First-principles data

largely disordered Ca3Cr on amorphous ZrO2 with 7 O/nm² between them by DFT-r2SCAN (remark: a learned potential made the glass) → work function of the parted electrode 2.961 eV
crystalline Mo3VN4 on amorphous HfO2 by DFT-r2SCAN (remark: a learned potential made the glass) → work function of the parted electrode 3.581 eV, unrelaxed work of separation 2.051 J/m²
a-ZrO2 with a largely disordered MgNi metal gate, with 2 O/nm² at the interface by DFT-r2SCAN (remark: a learned potential made the glass) → work function of the parted electrode 3.892 eV, unrelaxed work of separation 4.267 J/m²
Ni3Ru on amorphous HfO2 by DFT-r2SCAN (remark: a learned potential made the glass) → work function of the parted electrode 4.352 eV, unrelaxed work of separation 2.010 J/m²
a-Al2O3 with a Zr3Sr metal gate by DFT-r2SCAN (remark: a learned potential made the glass) → work function of the parted electrode 2.511 eV, unrelaxed work of separation 2.265 J/m²
a-ZrO2 with a crystalline Zr3TiC4 metal gate by DFT-r2SCAN (remark: a learned potential made the glass) → work function of the parted electrode 3.886 eV, unrelaxed work of separation 2.080 J/m²
a-ZrO2 with a crystalline AuTc metal gate, with 7 O/nm² at the interface by DFT-r2SCAN (remark: a learned potential made the glass) → work function of the parted electrode 5.883 eV, unrelaxed work of separation 2.801 J/m²
a-HfO2 with a crystalline Zr3WC4 metal gate, with 4.5 O/nm² at the interface by DFT-r2SCAN (remark: a learned potential made the glass) → work function of the parted electrode 4.783 eV
a-HfO2 with a Sn3Bi metal gate by DFT-r2SCAN (remark: a learned potential made the glass) → work function of the parted electrode 4.22 eV, unrelaxed work of separation 0.531 J/m²
a-Al2O3 with a largely disordered Sc3Tl metal gate, with 7 O/nm² at the interface by DFT-r2SCAN (remark: a learned potential made the glass) → work function of the parted electrode 3.258 eV
BeTl on amorphous HfO2 by DFT-r2SCAN (remark: a learned potential made the glass) → work function of the parted electrode 4.009 eV, unrelaxed work of separation 2.024 J/m²
a-ZrO2 with a Tc3Ti metal gate by DFT-r2SCAN (remark: a learned potential made the glass) → work function of the parted electrode 3.941 eV, unrelaxed work of separation 3.355 J/m²
crystalline TaZrN2 on amorphous Al2O3 with 2 O/nm² between them by DFT-r2SCAN (remark: a learned potential made the glass) → work function of the parted electrode 5.107 eV, unrelaxed work of separation 2.022 J/m²
a-Al2O3 with a CdTi metal gate by DFT-r2SCAN (remark: a learned potential made the glass) → work function of the parted electrode 3.73 eV, unrelaxed work of separation 1.31 J/m²
TaZr on amorphous Al2O3 by DFT-r2SCAN (remark: a learned potential made the glass) → work function of the parted electrode 3.389 eV, unrelaxed work of separation 3.435 J/m²
a-HfO2 with a Tl3Lu metal gate by DFT-r2SCAN (remark: a learned potential made the glass) → work function of the parted electrode 3.34 eV, unrelaxed work of separation 1.83 J/m²
crystalline NbYC2 on amorphous Al2O3 with 4.5 O/nm² between them by DFT-r2SCAN (remark: a learned potential made the glass) → work function of the parted electrode 4.102 eV
Pt3Ta on amorphous HfO2 by DFT-r2SCAN (remark: a learned potential made the glass) → work function of the parted electrode 4.734 eV, unrelaxed work of separation 2.141 J/m²